DFT (PBEsol) predicts that cubic PbTiO3 in Pm-3m, No. 221 has a unit cell volume of 61.22 Å³ and a number of formula units Z of 1.

DFT (PBE) predicts that ScGaInAlO6 in Cm, No. 8 has a unit cell volume of 246.4 Å³ and a number of atoms in the cell of 20.

DFT (PBEsol) gives Hg2InAlBr4 in Cm a unit cell volume of 516.2 Å³, a number of formula units Z of 2 and a volume per atom of 32.26 Å³.

RPBE predicts that Sr2TiPbO6 in P4/mmm, No. 123 has a unit cell volume (10 atoms) of 144.6 Å³.

DFT (PBEsol) gives AgIn2Sn2 in Fmm2 a unit cell volume of 480.0 Å³ and a number of formula units Z of 4.

MACE-MPA-0 (machine-learned potential) gives MnCo2Zn3 in Cmmm, No. 65 a unit cell volume (12 atoms) of 153.0 Å³.

DFT (r2SCAN) predicts that Mg2BeTa6O11 in P3m1, No. 156 has a unit cell volume (Z = 1) of 226.0 Å³.

MACE-MPA-0 (machine-learned potential) gives BaSr4Mg in P4/mmm a unit cell volume (Z = 1) of 300.2 Å³.